compound & symmetry & method & remark & result \\
\hline
LiO8 & C2 & HSE06 & doubtful: it relaxed to a cell whose proportions differ from the given one's by over 8% & cell volume V (18 atoms) 193.8 Å³ \\
AgAuCrO4 & Pnma & PBE+U & - & volume of the conventional unit cell (Z = 4) 476.0 Å³ \\